compound	space group	theory	result
Mo₂NiB₂ (molybdenum nickel boride)	Immm	DFT-r2SCAN	unit cell volume (Z = 2) 102.1 Å³
CuAlSe2	P42/m	DFT-r2SCAN	unit cell volume (Z = 2) 211.1 Å³; volume per atom 26.39 Å³
CuAu-I GaAlAs₂	-	DFT-PBE	unit cell volume 94.59 Å³; number of formula units Z 1
Ca₄MgZn₅ intermetallic	P4/mmm	DFT-r2SCAN	unit cell volume 229.4 Å³; number of formula units Z 1
Au₈Ga₂Sb (gold gallium antimonide)	C2/m	r2SCAN-L	unit cell volume 422.0 Å³; number of formula units Z 2
Ba₅InTe₆ (barium indium telluride)	C2/m	r2SCAN+rVV10	unit cell volume (Z = 2) 991.2 Å³; volume per atom 41.30 Å³
MoPd₃Cu₂ intermetallic	P4/mmm	DFT-r2SCAN	unit cell volume (Z = 1) 82.86 Å³
HfZrC2	P-6m2	optB88-vdW	unit cell volume 60.83 Å³; number of formula units Z 1; volume per atom 15.21 Å³
NbTa2W3	P-3m1	PET-OMat-S (machine-learned potential)	unit cell volume 102.4 Å³; number of formula units Z 1
Cd₄S₃O	P4̄3m	DFT-PBEsol	unit cell volume (Z = 1) 179.3 Å³; volume per atom 22.41 Å³
InGa₂N₃ (indium gallium nitride)	Pmn2₁	PET-MAD-S 1.6+D3(BJ) (machine-learned potential)	unit cell volume (12 atoms) 150.5 Å³
CsCN	Pmmn	DFT-r2SCAN	unit cell volume 188.8 Å³; number of formula units Z 2; volume per atom 31.46 Å³